Calculated properties

Crystal & Theory & Result \\
\hline
ZnTe(100) (F$\bar{4}$3m)/InGaAs$_{2}$(001) (P$\bar{4}$m2) [zincblende (100)], fit 4 & r2SCAN+rVV10 & minimum film–substrate interatomic distance 2.41 Å \\
Cu$_{2}$O(111) (Pn$\bar{3}$m)/Si(111) (Fd$\bar{3}$m) & r2SCAN+rVV10 & shortest distance across the interface 1.67 Å \\